Simulation summary

## La3Se4 [I-43d], neutral La vacancy, La-rich
r2SCAN+rVV10 results
formation energy before relaxation: 2.36 eV

## Ga₂MgTeSe₆ [C2/c]
HSE06 hybrid DFT results
calculated direct band gap: 1.57 eV
bandgap calculated with spin–orbit coupling (SOC): 1.41 eV
calculated smallest same-k valence-to-conduction gap with SOC: 1.52 eV

## SnTiMg₂O₆ [R3], conduction electrons
r2SCAN + SOC results
S at carrier concentration 1e+18 cm⁻³ and T = 300 K: -666 uV/K
S at carrier concentration 1e+19 cm⁻³ and T = 300 K: -468 uV/K
S at carrier concentration 1e+20 cm⁻³ and T = 300 K: -274 uV/K
S at carrier concentration 1e+21 cm⁻³ and T = 300 K: -110 uV/K

## CuBiO₂ [P2₁/m], hydrogen at an interstitial site
r2SCAN+rVV10 with HSE06 band edges results
(+/-) CTL above the VBM: 1.57 eV
(+/-) CTL below the CBM: 0.26 eV

## In₃RhLa₃Si₂ [P6̄2m]
r2SCAN meta-GGA results
electric field gradient Vzz at In: -14.9 ×10²¹ V/m²
electric field gradient asymmetry η at the indium nucleus: 0.17
magnitude of CQ(In): 278 MHz
maximum indium nuclear quadrupole resonance (NQR) frequency: 46.2 MHz
electric field gradient Vzz at Si: -4.82 ×10²¹ V/m²
electric field gradient asymmetry η at the silicon nucleus: 0.00

## P6/mmm MgB2(10-10) on C2/m MgV2O6(001)
r2SCAN+rVV10 results
shortest nearest-neighbor distance across the interface: 1.40 Å
interfacial dipole energy: 0.15 eV

## Al₂Cu₂Pt₃ [R3m]
PET-MAD-S 1.6 (machine-learned potential) results
single-crystal elastic constant C44: 58.09 GPa
Poisson's ratio from the Hill-averaged bulk and shear moduli: 0.334

## Ni₂Y₂O₇ [Fd3̄m]
r2SCAN+U results
ΔEf: -2.2 eV/atom